1. Zr3IrPd (space group Cmcm): r2SCAN meta-GGA Im ε_inter at ħω = 0.5 eV 102, Im ε_inter at ħω = 0.75 eV 69, Im ε_inter at ħω = 1 eV 48, Im ε_inter at ħω = 1.25 eV 35, Im ε_inter at ħω = 1.5 eV 33, Im ε_inter at ħω = 2 eV 19